Calculated properties

crystal & symmetry & functional & result & lab value \\
\hline
Ta2Si & P6_3/mmc, #194 & vdW-DF3-opt2 & formation energy per atom -0.2 eV per atom & Ta2Si (I4/mcm): formation enthalpy = -126 kJ/mol, or -0.435 eV/atom (298 K) \\
NbNi2Ir & Cmcm, #63 & r²SCAN & bare plasma frequency ω_pl 2.24 eV; root-mean-square Fermi velocity 2.50 ×10⁵ m/s; product of resistivity and mean free path 31.9 ×10⁻¹⁶ Ω m²; lowest plasma frequency ω_p 2.08 eV; largest intraband plasma frequency 2.38 eV; ρ_0λ along the best axis 21.6 ×10⁻¹⁶ Ω m² & - \\